According to r²SCAN, RuCuAl₃ intermetallic (P3m1, No. 156) has a unit-cell volume of 75.60 Å³, a number of formula units Z of 1 and a volume per atom of 15.12 Å³.